Computed values

A dilute Y solute in ThCr2Si2-type BaRu2As2 (I4/mmm) was studied in r2SCAN meta-GGA (remark: it replaces Ba; with a chemical potential of -2.71 eV for the replaced atom), where its enthalpy of solution from the pure element equals -1.52 eV.
Sb at infinite dilution in alpha-molybdenum monoboride was studied in r2SCAN meta-GGA (remark: it replaces Mo; with a chemical potential of -0.75 eV for the replaced atom), where its enthalpy of solution from the pure element equals 5.37 eV.
A dilute Ag solute in TiAl3 (I4/mmm) was studied in r2SCAN meta-GGA (remark: it replaces Al; with a chemical potential of -0.34 eV for the replaced atom), where its enthalpy of solution from the pure element equals 0.34 eV.
Ga at infinite dilution in Co2AlSi2 (No. 164) was studied in r2SCAN meta-GGA (remark: it replaces Al; with a chemical potential of -0.3 eV for the replaced atom), where its enthalpy of solution from the pure element equals 0.30 eV.
Pd at infinite dilution in L10 CoPt was studied in r2SCAN meta-GGA (remark: it replaces Co; with a chemical potential of -0.1 eV for the replaced atom), where its enthalpy of solution from the pure element equals 0.08 eV.
V at infinite dilution in diplatinum silicide (Pt2Si) (No. 139) was studied in r2SCAN meta-GGA (remark: it replaces Si; with a chemical potential of -1.88 eV for the replaced atom), where its enthalpy of solution from the pure element equals -0.22 eV.
A dilute P solute in Fe3Si (Fm-3m) was studied in r2SCAN meta-GGA (remark: it replaces Si; with a chemical potential of -0.62 eV for the replaced atom), where its enthalpy of solution from the pure element equals -0.34 eV.
Within r2SCAN meta-GGA, dilute Nb substituting for Ta (NbTa) in rocksalt tantalum nitride (remark: with a chemical potential of -0.6 eV for the replaced atom) is found to have an enthalpy of solution from the pure element of -1.08 eV.